DFT results

r2SCAN+U run on monoclinic TiVSiO5 (space group C2/c) finished: volume of the conventional unit cell = 364.8 Å³, number of formula units Z = 4, volume per atom = 11.40 Å³
r²SCAN run on rhombohedral Ti5C3N2 (space group R-3m) finished: volume of the conventional unit cell (hexagonal axes, 30 atoms) = 295.8 Å³
r²SCAN run on orthorhombic Cs3Ag7 (space group Cmmm) finished: unit cell volume = 606.0 Å³, number of formula units Z = 2
GGA-PBEsol run on Ra3Mg2Hg (space group P-3m1) finished: unit-cell volume (Z = 1) = 242.4 Å³